Computed values

* Be₂Zn₄S₂TeSe₃ [C2]: vdW-DF3-opt1 calculated band gap 1.6 eV
* K₂Pt(PO₄)₂ [P3̄]: DFT-r2SCAN distance to the next valence band 0.22 eV